When 2H-GaAgO₂ (temperature: 600 K) is calculated with r²SCAN, the cubic anharmonic force as a percentage of the harmonic force at classical thermal displacements is 24, the percent of heat-carrying phonon scattering due to four-phonon processes is 17 and the coherences' conductivity κC as a percentage of total lattice thermal conductivity is 3.